DFT results

[r2SCAN] amorphous Si3N4, Y on Si's site, mean over sites, Fermi level at the valence band's top, against hcp Y and Si (remark: the same calculation in HSE06 failed its lab check in oxides; a learned potential made the glass): defect formation energy (q = 0) = 1.80 eV, defect formation energy (q = -1) = 2.14 eV
[HSE06] a-Al2MgO4, substitutional N impurity at the O site (NO), site-averaged, EF − E_VBM = 0, reservoirs: N2 molecules and O2 molecules (remark: this method failed its lab check; a learned potential made the glass): defect formation energy (q = +1) = 3.99 eV, defect formation energy (q = 0) = 5.59 eV, defect formation energy (q = -1) = 7.52 eV
[HSE06] amorphous HfSiO4, F on O's site, mean over sites, Fermi level at the valence band's top, against F2 molecules and O2 molecules (remark: this method failed its lab check; a learned potential made the glass): defect formation energy (q = +1) = -3.56 eV, defect formation energy (q = 0) = 1.51 eV, defect formation energy (q = -1) = 6.05 eV
[r2SCAN] a-WO3, interstitial Ti atom (Ti_{i}), site-averaged, EF at the VBM, referenced to ω-Ti (remark: the same calculation in HSE06 failed its lab check; a learned potential made the glass): defect formation energy (q = +4) = -12.59 eV, defect formation energy (q = +3) = -10.40 eV
[HSE06] a-Ga2O3, substitutional N impurity at the O site (NO), site-averaged, EF − E_VBM = 0, reservoirs: N2 molecules and O2 molecules (remark: this method failed its lab check; a learned potential made the glass): defect formation energy (q = +1) = 2.89 eV, defect formation energy (q = 0) = 4.73 eV, defect formation energy (q = -1) = 6.65 eV
[r2SCAN] a-InGaZnO4, substitutional Si impurity at the Ga site (SiGa), site average, Fermi energy at the valence band maximum, relative to elemental Si and α-Ga (remark: the same calculation in HSE06 failed its lab check; a learned potential made the glass): defect formation energy (q = +1) = -4.32 eV
[r2SCAN] a-La2Si2O7, substitutional P impurity at the Si site (PSi), averaged across sites, EF - E_VBM = 0 eV, reservoirs: black phosphorus and elemental silicon (remark: the same calculation in HSE06 failed its lab check; a learned potential made the glass): defect formation energy (q = +1) = -0.81 eV, defect formation energy (q = 0) = 3.22 eV, defect formation energy (q = -1) = 6.34 eV
[r2SCAN] amorphous Y2O3, Ga on Y's site, mean over sites, Fermi level at the valence band's top, against α-Ga and hcp Y (remark: the same calculation in HSE06 failed its lab check; a learned potential made the glass): defect formation energy (q = +1) = 4.31 eV, defect formation energy (q = 0) = 4.58 eV, defect formation energy (q = -1) = 8.08 eV, defect formation energy (q = -2) = 10.78 eV
[HSE06] amorphous Al2SiO5, H on O's site, mean over sites, Fermi level at the valence band's top, against H2 molecules and O2 molecules (remark: this method failed its lab check; a learned potential made the glass; HSE06 spreads holes too much in silica): defect formation energy (q = +1) = 1.79 eV, defect formation energy (q = 0) = 6.80 eV